## ZnBeGe2N4 (I-4)
r2SCAN results
avg. on-site spring constant k of Zn: 204 N/m
avg. on-site spring constant k of Be: 174 N/m
avg. on-site spring constant k of Ge: 454 N/m
avg. on-site spring constant k of N: 330 N/m